DFT-HSE06 gives tetragonal ZrTiAs (No. 139) a unit cell volume (12 atoms) of 209.7 Å³.
DFT-r2SCAN predicts that orthorhombic LiNiSbO4 (No. 74) has a conventional cell volume of 311.9 Å³ and a number of atoms in the cell of 28.
DFT-PBE predicts that trigonal InAlN2 (No. 156) has a volume of the conventional unit cell of 53.02 Å³ and a number of atoms in the cell of 4.
r2SCAN+U predicts that Fe2O3 (C2) has a unit cell volume of 524.0 Å³ and a number of formula units Z of 10.
DFT-r2SCAN gives tetragonal ScNbIn (No. 107) a conventional cell volume of 125.0 Å³, a number of formula units Z of 2 and a volume per atom of 20.83 Å³.
r2SCAN+D4 gives half-Heusler LiZnN a conventional cell volume (12 atoms) of 113.8 Å³.
DFT-r2SCAN gives cubic MoSBr (No. 216) a volume of the unit cell (48 atoms) of 1008 Å³.
MACE-MPA-0 (machine-learned potential) predicts that tetragonal Sr4BaO5 (No. 87) has a volume of the conventional unit cell of 368.2 Å³ and a number of formula units Z of 2.
DFT-PBE predicts that trigonal GaAlSb2 (No. 156) has a conventional cell volume of 120.5 Å³ and a number of formula units Z of 1.
DFT-r2SCAN gives orthorhombic Mn2VO4 (No. 36) a cell volume (Z = 4) of 280.8 Å³.
DFT (LDA) gives tetragonal Ti2Ni4AlGa (No. 123) (remark: doubtful: it relaxed to a cell whose proportions differ from the given one's by over 8%) a unit cell volume (8 atoms) of 96.00 Å³.
WC predicts that InMnAu2 (Fm-3m) has a unit cell volume (Z = 4) of 279.3 Å³.
DFT-HSE06 gives tetragonal Li2RaGeSe4 (No. 121) a cell volume of 427.9 Å³ and a number of formula units Z of 2.
PET-OMat-S (machine-learned potential) gives Sr3GaN3 (P63/m) a unit cell volume of 274.4 Å³, a number of formula units Z of 2 and a volume per atom of 19.60 Å³.
DFT-PBEsol predicts that tetragonal Pb3STe2 (No. 139) has a cell volume (12 atoms) of 371.7 Å³ and a volume per atom of 30.97 Å³.
DFT-r2SCAN gives Zr3Fe4Ge4 (Immm) a volume of the unit cell of 345.2 Å³ and a number of formula units Z of 2.
DFT-r2SCAN predicts that cubic Li2CuSb (No. 216) has a volume of the unit cell (16 atoms) of 250.1 Å³ and a volume per atom of 15.63 Å³.
DFT-r2SCAN predicts that triclinic AlTcSi23O47 (No. 1) has a volume of the unit cell of 926.6 Å³, a number of atoms in the cell of 72 and a volume per atom of 12.87 Å³.
DFT-r2SCAN predicts that Ru4Pt3 (R-3m) has a unit cell volume (hexagonal axes) of 301.3 Å³ and a number of atoms in the cell of 21.
DFT-HSE06 gives tetragonal BaSO4 (No. 139) a volume of the conventional unit cell (Z = 4) of 1148 Å³.
MACE-MPA-0 (machine-learned potential) gives Sc6Ag5Sn (Immm) a unit cell volume of 496.4 Å³ and a number of formula units Z of 2.
r2SCAN+rVV10 predicts that rhombohedral Lu3Zn2P3S2 (No. 166) has a unit cell volume (hexagonal axes) of 613.2 Å³ and a number of atoms in the cell of 30.
DFT-r2SCAN predicts that Sr3Pd7B2 (R-3m) has a cell volume V (hexagonal axes, Z = 3) of 634.0 Å³.
DFT-r2SCAN predicts that triclinic Y2Hf3O9 (No. 2) has a conventional cell volume of 344.1 Å³ and a number of atoms in the cell of 28.